IrF3 (space group R-3c) was studied in r²SCAN+rVV10, where its unit cell volume (hexagonal axes, 24 atoms) equals 283.2 Å³.
NbAlC (space group P4/nmm) was studied in r²SCAN, where its unit cell volume (6 atoms) equals 78.60 Å³.
Y2ScN3 (space group P-3m1) was studied in PET-MAD-S 1.6 (machine-learned potential), where its unit-cell volume (Z = 1) equals 81.55 Å³ and its volume per atom equals 13.59 Å³.
Within r²SCAN+U, SrNiHf2O6 (space group Cmcm) is found to have a unit-cell volume (40 atoms) of 512.4 Å³.
Within r²SCAN, CaGa5O8 (space group F-43m) is found to have a conventional cell volume (56 atoms) of 635.0 Å³.
Within GGA-PBEsol, Zn6SeS5 (space group P-62m) is found to have a cell volume V of 197.2 Å³ and a number of formula units Z of 1.
Within rev-vdW-DF2, Pb5Ge3O11 (space group P3) is found to have a cell volume (57 atoms) of 987.8 Å³ and a volume per atom of 17.33 Å³.
Within GGA-PBEsol, Ba2GaSe (space group Cmcm) is found to have a unit cell volume (16 atoms) of 572.4 Å³.
Ag2SnSe2S (space group Cmc21) was studied in r²SCAN+rVV10, where its unit cell volume equals 624.5 Å³ and its number of atoms in the cell equals 24.
Within MACE-MPA-0 (machine-learned potential), Mg2AlNbO6 (space group Fm-3m) is found to have a volume of the conventional unit cell (Z = 4) of 446.9 Å³.
Within r²SCAN, MnN2 (space group Fd-3m) is found to have a volume of the unit cell of 467.0 Å³, a number of formula units Z of 8 and a volume per atom of 19.46 Å³.
ThRu4As10P2 (space group C2/m) was studied in GGA-PBEsol, where its unit cell volume equals 594.0 Å³ and its number of formula units Z equals 2.
Within r²SCAN+D3(BJ), W2Re2S7Se (space group Pm) is found to have a unit cell volume of 217.3 Å³, a number of formula units Z of 1 and a volume per atom of 18.11 Å³.
Within vdW-DF3-opt2, SnSi5Ge6 (space group C222) is found to have a cell volume V (Z = 2) of 540.0 Å³.
Sc6Tl2InS3 (space group C2/m) was studied in GGA-PBEsol, where its cell volume V equals 487.6 Å³, its number of formula units Z equals 2 and its volume per atom equals 20.31 Å³.
Within r²SCAN+rVV10, Cu2CdGeTe3Se (space group Cm) is found to have a volume of the unit cell (Z = 2) of 428.8 Å³.
Y4BSe3 (space group Cmmm) was studied in r²SCAN+SOC, where its unit-cell volume (Z = 2) equals 369.3 Å³.
Within GGA-PBEsol, NbPd2Al3 (space group P4/mmm) is found to have a unit-cell volume (6 atoms) of 89.04 Å³ and a volume per atom of 14.84 Å³.
Within r²SCAN+rVV10, ReSeS (space group P-1) is found to have a unit cell volume of 236.5 Å³, a number of atoms in the cell of 12 and a volume per atom of 19.71 Å³.
Within r²SCAN, AlHf3N2 (space group P6_3/mmc) is found to have a unit cell volume (12 atoms) of 170.9 Å³ and a volume per atom of 14.24 Å³.
Within r²SCAN-L, HfZr3Ga4Sb4 (space group I4mm) is found to have a cell volume V of 523.1 Å³ and a number of formula units Z of 2.
W2V2Ge3Si5 (space group P4mm) was studied in r²SCAN, where its unit cell volume equals 163.7 Å³, its number of atoms in the cell equals 12 and its volume per atom equals 13.64 Å³.
Zr2C (space group R-3m) was studied in GGA-PBEsol, where its volume of the unit cell (hexagonal axes, Z = 3) equals 151.0 Å³.
Within PET-OMat-S (machine-learned potential), V2ReRu (space group Fm-3m) is found to have a unit cell volume (Z = 4) of 221.1 Å³ and a volume per atom of 13.82 Å³.
Rh (space group Fm-3m) was studied in GGA-PBE, where its cell volume (4 atoms) equals 56.59 Å³.
Within Stillinger-Weber (force field), CdHgZnTe3 (space group P3m1) is found to have a conventional cell volume (6 atoms) of 191.1 Å³ and a volume per atom of 31.86 Å³.
Within r²SCAN, BaLaCu2O6 (space group P4/mmm) is found to have a unit cell volume (Z = 1) of 117.5 Å³.
NaRbZnS2 (space group P3m1) was studied in HSE, where its unit cell volume equals 132.1 Å³ and its number of formula units Z equals 1.
Within r²SCAN, SnPbAuCl7 (space group P1) is found to have a cell volume of 284.6 Å³ and a number of atoms in the cell of 10.
Within PET-OMat-S (machine-learned potential), SrFeBi2O6 (space group R3) is found to have a volume of the unit cell (hexagonal axes) of 455.3 Å³, a number of formula units Z of 3 and a volume per atom of 15.18 Å³.
Within r²SCAN, Ba3ZrO5 (space group C2/m) is found to have a cell volume of 647.3 Å³ and a number of atoms in the cell of 36.
C2HCl5 (space group P2_1/c) was studied in HSE06+D3, where its cell volume (32 atoms) equals 712.5 Å³.